Computed values

1. MgHfRhIn [P4mm]: r2SCAN resistivity × MFP, worst axis 27.7 ×10⁻¹⁶ Ω m², transport spin polarisation -1 %
2. Ca2NiTe4O10Cl2 [P-1]: r2SCAN+U single-crystal elastic constant C44 15.7 GPa, single-crystal elastic constant C55 33.3 GPa, single-crystal elastic constant C66 33.1 GPa, single-crystal elastic constant C14 0.9 GPa, single-crystal elastic constant C15 14.8 GPa, single-crystal elastic constant C16 8.0 GPa
3. Sr4Pd4Si [P42/n]: r2SCAN CIELAB lightness L* 76, color coordinate a* 1, CIELAB yellow-blue coordinate b* 6, chroma in the CIE L*a*b* colour space 6
4. trigonal SrGeTeO6(0001) covered by hexagonal Hf2S(0001): r2SCAN+rVV10 with HSE06 band edges (remark: this method failed a lab check: a barrier's change between two metals on one substrate) Schottky barrier height for electrons 2.64 eV, Schottky barrier height for holes 2.61 eV
5. MgSbO2F [P21/m], under uniaxial strain of -1% in the [001] direction: BEEF-vdW theoretical band-gap energy 3.71 eV
6. CsSb2F7 [C2/c]: r2SCAN specific heat cv at 298 K 0.431 kJ/(kg K)
7. CsAc(HF2)2F2 [C2/c]: r2SCAN electron effective mass m* 0.50 m₀
8. RbCdBr3 [Pnma], holes: HSE06 + spin-orbit coupling Seebeck coefficient at 600 K and a carrier concentration of 1e+18 cm⁻³ 767 μV/K, Seebeck coefficient at 600 K and a carrier concentration of 1e+19 cm⁻³ 568 μV/K, Seebeck coefficient at 600 K and a carrier concentration of 1e+20 cm⁻³ 371 μV/K, Seebeck coefficient at 600 K and a carrier concentration of 1e+21 cm⁻³ 179 μV/K
9. BaMgAsF [P4/nmm], K_Ba: r2SCAN with HSE06 band edges transition level ε(-/0) measured from the VBM 0.09 eV, transition level ε(-/0) measured down from the CBM 2.11 eV
10. KAcSnBr6 [P42nm]: r2SCAN+rVV10 volume per atom 39.7 Å^3/atom
11. VW2Cr [P4/mmm]: r2SCAN resistivity × MFP, worst axis 9.24 ×10⁻¹⁶ Ω m²
12. CePaSi2O8 [I-4m2]: r2SCAN μ0M 0.075 T
13. La2YP2 [P4/mbm]: r2SCAN+rVV10 principal component of the electric field gradient at the phosphorus site -0.36 ×10²¹ V/m², (Vxx − Vyy)/Vzz at the P site 0.05
14. Pt3Se [Cmcm]: PBEsol E_f 0.10 eV atom⁻¹
15. P63/mmc Hf(0001) on Pmn21 Te2SO7(110): r2SCAN+rVV10 with HSE06 band edges (remark: this method failed a lab check: a barrier's change between two metals on one substrate) Schottky barrier height for electrons 1.38 eV, Schottky barrier height for holes 3.45 eV
16. Zn3BeTe4 [P-43m], Te_Zn: r2SCAN+rVV10 with HSE06 band edges free-to-bound emission linewidth at 300 K (hole capture in charge state -1) 0.48 eV
17. PtInTe [Pca21]: r2SCAN Pt 5d PDOS at EF (states/eV/Pt atom) 0.32, In 5s PDOS at EF (states/eV/In atom) 0.079, In 5p PDOS at EF (states/eV/In atom) 0.39, Te 5s PDOS at EF (states/eV/Te atom) 0.026, Te 5p PDOS at EF (states/eV/Te atom) 0.81
18. Pb2SeTe [P4/nmm]: HSE06 unit-cell edge length a 4.496 angstrom, cell parameter along the c axis 12.70 angstrom, theoretical density 8.037 g/cm³, mean NN distance 3.097 angstrom, smallest first-neighbour distance of tellurium 3.181 angstrom, longest Te–neighbour distance in the first coordination sphere 3.307 angstrom
19. cubic MgAl2O4(110) with a cubic GaP(110) overlayer: r2SCAN+rVV10 ideal work of separation 1.18 J/m^2, minimum atom–atom distance between film and substrate 1.93 angstrom, dipole-induced potential shift at the interface 1.17 eV
20. Mg2VSbO6 [R3], 600 K: r2SCAN frequency at 50% cumulative lattice thermal conductivity 87 cm^-1, frequency at 90% cumulative lattice thermal conductivity 225 cm^-1
21. orthorhombic GeS2, 600 K: r2SCAN+rVV10 median heat-carrier MFP 4.7 nm, median group velocity of heat-carrying phonons 1.6 km s⁻¹, thermal-conductivity-weighted median phonon lifetime 2.7 ps
22. Rb3ClBr2 [P-3m1]: r2SCAN volume per atom 39.7 Å^3/atom
23. SrCaRu2Ge2 [P4mm]: r2SCAN magnitude of the Ca quadrupole coupling constant 0.536 MHz, highest nuclear quadrupole resonance frequency of calcium 0.115 MHz, principal component of the electric field gradient at the ruthenium site 7.54 ×10²¹ V/m², (Vxx − Vyy)/Vzz at the Ru site 0.00, magnitude of the Ru quadrupole coupling constant 83.9 MHz, highest nuclear quadrupole resonance frequency of ruthenium 25.2 MHz
24. HfNiGa [P-62m], under uniaxial strain of +3% in the [0001] direction: PBEsol theoretical band-gap energy 0.00 eV